crystal & symmetry & theory & result \\
\hline
monoclinic SbPO4 & P21/m & r²SCAN+rVV10 & volume of the unit cell 161.4 Å³; number of atoms in the cell 12 \\
trigonal GeSi3C3Sn & P3m1 & PBEsol & conventional cell volume 111.9 Å³; number of formula units Z 1 \\